Computed values

## LiTl<sub>2</sub>YCl<sub>6</sub> (space group Fm-3m, No. 225)
r²SCAN results
E<sub>f</sub>: -2.0 eV atom⁻¹

## Ag2In (space group R-3m)
revPBE results
remark: doubtful
DOS near E<sub>F</sub> (about ±0.2 eV): 0.325 states/eV per atom

## Lu3AlO6 (space group Cmc21)
PBE results
magnetization M: 0.0 μ_B/atom

## YPtSi (space group Pnma, No. 62)
r²SCAN results
crystallographic density D<sub>x</sub>: 9.27 g/cm^3
cohesive energy: 6.11 eV atom⁻¹
DOS at E<sub>F</sub>: 0.405 per eV per atom

## delafossite copper gallium oxide (space group R-3m, No. 166), +2.4% uniaxial strain along [0001]
PBEsol results
remark: doubtful
m<sub>h</sub>* (harmonic average over directions): 1.066 m₀

## CsBaBr<sub>3</sub> (space group Pnma, No. 62)
r2SCAN+rVV10 results
crystallographic density D<sub>x</sub>: 4.32 g/cm^3
decomposition energy (negative if stable): 30 meV atom⁻¹
cohesive energy: 3.82 eV atom⁻¹
lab value: CsBaBr3 (phase not stated): density = 3.8 g/cm³ (single crystal, Eu-doped)

## ZrPtGe (space group F-43m), -2% biaxial strain in the (111) plane
PBE results
calculated E<sub>g</sub>^dir: 1.709 eV

## Sc<sub>2</sub>AlBN<sub>4</sub> (space group Pm, No. 6)
PBEsol results
remark: doubtful: the gap is so narrow that the bands may be inverted
m<sub>h</sub>* (harmonic average over directions): 1.970 m₀